## Li4TaO5 (space group I4/m)
DFT-PBEsol results
unit-cell volume (Z = 2): 178.4 Å³
volume per atom: 8.920 Å³

## CaMg2Ag2 (space group I4/mmm, #139)
MS0 results
unit cell volume: 232.5 Å³
number of atoms in the cell: 10
volume per atom: 23.25 Å³

## TlAlNP (space group Pmc2_1, #26)
DFT-PBEsol results
volume of the unit cell (8 atoms): 144.4 Å³
volume per atom: 18.05 Å³

## TiTaC2 (space group P4mm, #99)
DFT-PBEsol results
unit cell volume (12 atoms): 125.6 Å³

## FeCu3Ni3 (space group I4mm, #107)
DFT-r2SCAN results
cell volume V: 155.2 Å³
number of atoms in the cell: 14

## In8SeS5Cl6 (space group Cm, #8)
r²SCAN+rVV10 results
unit-cell volume: 1085 Å³
number of atoms in the cell: 40
volume per atom: 27.12 Å³

## D022 TiAl3 (space group I4/mmm, #139)
DFT-r2SCAN results
unit cell volume: 125.2 Å³
number of atoms in the cell: 8
volume per atom: 15.65 Å³

## Cd5SeTe4 (space group Cm, #8)
Stillinger-Weber (force field) results
conventional cell volume: 653.1 Å³
number of formula units Z: 2

## Na6Cu3Ti2GeO12 (space group Pc)
r²SCAN+U results
conventional cell volume: 651.8 Å³
number of atoms in the cell: 48

## B2PSb (space group R3m, #160)
optB88-vdW results
volume of the conventional unit cell (hexagonal axes): 362.8 Å³
number of formula units Z: 6

## Ni8Ga (space group I4/mmm, #139)
DFT-HSE06 results
remark: doubtful
cell volume V: 204.2 Å³
number of atoms in the cell: 18

## C9H8BrNO2 (space group P-1, #2)
HSE06+D3 results
cell volume (42 atoms): 446.2 Å³

## BiScAl2O6 (space group I-42m, #121)
RPBE results
cell volume (20 atoms): 211.6 Å³

## Li2HgS2 (space group I4/mmm)
BEEF-vdW results
volume of the conventional unit cell (10 atoms): 210.2 Å³

## Li5Cu2C12 (space group P-6m2, #187)
DFT-PBE results
unit-cell volume (19 atoms): 208.0 Å³
volume per atom: 10.95 Å³

## δ-WC
DFT (LDA) results
unit cell volume (Z = 1): 20.22 Å³
volume per atom: 10.11 Å³